1. CrSb3S8 in R-3m, point defect F_i^{0}, 24-atom supercell, referenced to the pure elements: DFT-LDA (remark: doubtful: it includes the strain energy of another functional's geometry) E_form -1.82 eV
2. InAl2N3 in R3, point defect V_Al^{0} (site 2 of 2), 24-atom supercell, referenced to the pure elements: DFT (PBEsol) E_form 9.50 eV
3. Mg6CuGa2 in P-62m, point defect V_Mg^{0} (12-fold site), 27-atom supercell, referenced to the pure elements: r2SCAN meta-GGA E_form 1.06 eV
4. Pd3Sn in I4/mmm, point defect Sn_Pd^{0} (site 2 of 2), in the palladium-rich limit, using a cell of 32 atoms: PET-OMAD-S (machine-learned potential) E_form 2.91 eV
5. Pd3Au4Bi in I4/mmm, point defect V_Pd^{0} (next to 8 Au and 4 Bi), 32-atom supercell, referenced to the pure elements: DFT (PBEsol) E_form 0.36 eV
6. LaAgGa2Al in I-4m2, point defect Ag_i^{0}, 25-atom supercell, referenced to the pure elements: DFT (PBEsol) E_form 2.63 eV
7. WCoGe2Si2 in P4/mmm, point defect W_Ge^{0}, 24-atom supercell, referenced to the pure elements: r2SCAN meta-GGA E_form 1.14 eV
8. Ti7MoN8 in Fm-3m, neutral Mo vacancy, Mo-rich: r2SCAN meta-GGA (remark: Another defect let the crystal relax to a form that is 3 meV per atom lower, so the crystal may be unstable, though in a metal so small a gain may come from the sampling of k-points) E_form -0.22 eV
9. Hf4ZrCN4 in I4mm, point defect C_i^{0}, 50-atom supercell, referenced to the pure elements: optPBE-vdW (remark: doubtful: it includes the strain energy of another functional's geometry) E_form 4.39 eV
10. Zr2Sn in I4/mcm, point defect B_i^{0}, in the zirconium-rich limit, using a cell of 24 atoms: HSE06 hybrid DFT (remark: doubtful: it includes the strain energy of another functional's geometry) E_form 1.10 eV
11. MgCr6P4 in P-6m2, point defect V_Cr^{0} (4-fold site), 33-atom supercell, referenced to the pure elements: DFT (PBEsol) E_form 0.80 eV
12. MnN4H8Cl2 in C2/m, point defect V_Cl^{0}, 45-atom supercell, referenced to the pure elements: rSCAN (remark: doubtful: it includes the strain energy of another functional's geometry) E_form 4.44 eV
13. Ta5Nb2MoC8 in C2/m, point defect V_C^{0} (next to 2 Nb and 4 Ta), 32-atom supercell, referenced to the pure elements: HSE06 hybrid DFT (remark: doubtful: it includes the strain energy of another functional's geometry) E_form 0.60 eV
14. Y3Ga5O12 in Ia-3d, neutral O vacancy, O-rich: r2SCAN meta-GGA E_form 5.02 eV
15. CsCl-type MgRh in Pm-3m, neutral Rh vacancy, Rh-rich: r2SCAN meta-GGA E_form 1.25 eV
16. Bi in P6_3/mmc, point defect V_Bi^{0}, 32-atom supercell, referenced to the pure elements: PBEsol+D3 (remark: doubtful: it includes the strain energy of another functional's geometry) E_form 1.80 eV; vs observed: Bi (rhombohedral, R-3m): vacancy formation energy 0.35 eV